DFT results

Compound & Symmetry & Method & Result \\
\hline
RbEuAsS3 & P2_1/c & r2SCAN+rVV10 & magnitude of e²qQ/h at the Eu site 188 MHz; position of the highest-frequency peak in the europium NQR spectrum 52.2 MHz; main component V_zz of the EFG tensor at As -18.7 ×10²¹ V/m²; asymmetry parameter of the electric field gradient at As 0.26; magnitude of e²qQ/h at the As site 141 MHz; position of the highest-frequency peak in the arsenic NQR spectrum 71.2 MHz \\
CaLaCuSeS2 & Cmcm & r²SCAN & magnitude of e²qQ/h at the La site 34.4 MHz; position of the highest-frequency peak in the lanthanum NQR spectrum 7.35 MHz; main component V_zz of the EFG tensor at Cu 1.67 ×10²¹ V/m²; asymmetry parameter of the electric field gradient at Cu 0.94; magnitude of e²qQ/h at the Cu site 8.88 MHz; position of the highest-frequency peak in the copper NQR spectrum 5.06 MHz \\
Sr2BiAlTe5 & Cmc2_1 & r2SCAN+rVV10 & magnitude of e²qQ/h at the Al site 3.98 MHz; position of the highest-frequency peak in the aluminum NQR spectrum 1.16 MHz \\
InCrBr3 & P2_1/c & r2SCAN+U+rVV10 & magnitude of e²qQ/h at the Cr site 20.7 MHz; position of the highest-frequency peak in the chromium NQR spectrum 10.3 MHz \\
LaNiOs & Imma & r²SCAN & magnitude of e²qQ/h at the Ni site 15.9 MHz; position of the highest-frequency peak in the nickel NQR spectrum 8.15 MHz \\
ScTiIrGa & P4mm & r²SCAN & magnitude of e²qQ/h at the Ti site 9.43 MHz; position of the highest-frequency peak in the titanium NQR spectrum 2.02 MHz; main component V_zz of the EFG tensor at Ga -1.17 ×10²¹ V/m²; asymmetry parameter of the electric field gradient at Ga 0.00; magnitude of e²qQ/h at the Ga site 4.84 MHz; position of the highest-frequency peak in the gallium NQR spectrum 2.42 MHz \\
Cs2TiS3 & Cmcm & r2SCAN+rVV10 & magnitude of e²qQ/h at the Ti site 7.55 MHz; position of the highest-frequency peak in the titanium NQR spectrum 1.46 MHz \\
RbIn(SeO4)2 & R-3 & r²SCAN & magnitude of e²qQ/h at the In site 35.4 MHz; position of the highest-frequency peak in the indium NQR spectrum 5.90 MHz; main component V_zz of the EFG tensor at Se -6.61 ×10²¹ V/m²; asymmetry parameter of the electric field gradient at Se 0.00 \\
KZnMnCl5 & C2/c & r2SCAN+U+rVV10 & magnitude of e²qQ/h at the Zn site 3.78 MHz; position of the highest-frequency peak in the zinc NQR spectrum 1.03 MHz; main component V_zz of the EFG tensor at Mn -4.32 ×10²¹ V/m²; asymmetry parameter of the electric field gradient at Mn 0.37; magnitude of e²qQ/h at the Mn site 34.5 MHz; position of the highest-frequency peak in the manganese NQR spectrum 10.1 MHz \\
La2Ni2Ge2C & C2/m & r²SCAN & magnitude of e²qQ/h at the Ni site 10.6 MHz; position of the highest-frequency peak in the nickel NQR spectrum 5.53 MHz; main component V_zz of the EFG tensor at Ge 8.92 ×10²¹ V/m²; asymmetry parameter of the electric field gradient at Ge 0.53; magnitude of e²qQ/h at the Ge site 42.3 MHz; position of the highest-frequency peak in the germanium NQR spectrum 6.89 MHz \\
Zn3ScGaO6 & R3m & r²SCAN & magnitude of e²qQ/h at the Ga site 14.2 MHz; position of the highest-frequency peak in the gallium NQR spectrum 7.11 MHz \\
Pd3CuGa2 & Ibam & r²SCAN & magnitude of e²qQ/h at the Ga site 21.3 MHz; position of the highest-frequency peak in the gallium NQR spectrum 10.7 MHz \\
SrGeN2 & P2_1/c & r²SCAN & magnitude of e²qQ/h at the Ge site 25.8 MHz; position of the highest-frequency peak in the germanium NQR spectrum 4.20 MHz \\
MgPd9Al2 & P4/mmm & r²SCAN & magnitude of e²qQ/h at the Al site 0.586 MHz; position of the highest-frequency peak in the aluminum NQR spectrum 0.176 MHz \\
Ca2MnPt4Si3 & P-4m2 & r²SCAN & magnitude of e²qQ/h at the Mn site 23.0 MHz; position of the highest-frequency peak in the manganese NQR spectrum 6.90 MHz \\
wurtz-stannite Ag2CdGeS4 & - & r²SCAN & magnitude of e²qQ/h at the Ge site 3.11 MHz; position of the highest-frequency peak in the germanium NQR spectrum 0.507 MHz \\